DFT results

CuZnSn4O10 (Amm2, no. 38) / MACE-MPA-0 (machine-learned potential) / unit cell volume (Z = 2): 434.2 Å³ / volume per atom: 13.57 Å³
PbSnCdSe3 (I4mm, no. 107) / WC / volume of the unit cell: 316.2 Å³ / number of formula units Z: 2 / volume per atom: 26.35 Å³
NbPt7 (Fmmm, no. 69) / GGA-PBEsol / cell volume (32 atoms): 487.1 Å³ / volume per atom: 15.22 Å³
Pd4As3Se5 (R3, no. 146) / r²SCAN / conventional cell volume (hexagonal axes, 36 atoms): 703.8 Å³